Task: estimate the r2SCAN result for tetragonal Lu1 O4 V1 in P4/nbm, tetragonal.
Answer: unit cell volume 134.2 Å³ and number of formula units Z 2

Q: What does r2SCAN give for tetragonal In2 Te4 Zn1 in I-42m, tetragonal?
A: The conventional cell volume is 482.7 Å³ and the number of atoms in the cell is 14.

Task: estimate the LDA result for tetragonal Cd1 Se4 Sn3 in P4mm, tetragonal.
Answer: conventional cell volume (8 atoms) 202.2 Å³

Q: What does r2SCAN give for orthorhombic Hf4 Pt1 Zn3 in Pmm2, orthorhombic?
A: The cell volume (Z = 1) is 145.9 Å³.

Q: What does PBEsol give for monoclinic Ge2 Sb2 Te5 in Cm, monoclinic?
A: The unit cell volume is 537.4 Å³, the number of formula units Z is 2 and the volume per atom is 29.85 Å³.

Q: What does MACE-MPA-0+D3(BJ) (machine-learned potential) give for monoclinic H2 K1 P1 in P21/m, monoclinic?
A: The unit cell volume is 144.1 Å³ and the number of formula units Z is 2.

Task: estimate the PBE result for trigonal C1 N1 Ti4 V2 in P-3m1, trigonal.
Answer: unit-cell volume (8 atoms) 105.6 Å³ and volume per atom 13.20 Å³

Task: estimate the r2SCAN result for tetragonal Al2 Ca1 Ga2 in I4/mmm, tetragonal.
Answer: unit cell volume 196.7 Å³ and number of atoms in the cell 10

Task: estimate the r2SCAN result for orthorhombic B3 O8 Sc1 Si1 in Pna21, orthorhombic.
Answer: unit cell volume 463.3 Å³ and number of formula units Z 4

Task: estimate the r2SCAN result for rhombohedral Ta1 W6 in R-3, rhombohedral.
Answer: volume of the unit cell (hexagonal axes, 21 atoms) 340.2 Å³ and volume per atom 16.20 Å³

Task: estimate the r2SCAN result for Ti4In2C in Pnnm.
Answer: conventional cell volume 238.4 Å³, number of formula units Z 2 and volume per atom 17.03 Å³

Q: What does PBE give for TiGeSi2N4O2 in P1?
A: The volume of the conventional unit cell is 137.9 Å³ and the number of formula units Z is 1.